Computed values

Formula & Theory & Work of separation [J/m²] & Closest atomic contact across the interface [Å] & Interface dipole (ID) [eV] \\
\hline
tetragonal Ba4As2O(001)/cubic Gd2O3(110) interface & r²SCAN+rVV10 & 1.29 & 2.51 & 0.73 \\